formula  symmetry  functional  volume of the conventional unit cell [Å³]  number of atoms in the cell
CuMgAs  Pmmn  DFT (r2SCAN)  413.8  24